DFT results

CrFeTlS3 (P21/m, monoclinic) by r2SCAN meta-GGA → total magnetic moment 1.00 μB/formula unit
Zn11Mn3 (Immm, orthorhombic) by r2SCAN meta-GGA (remark: other calculations of this phase find no net moment) → total magnetic moment 10.58 μB/formula unit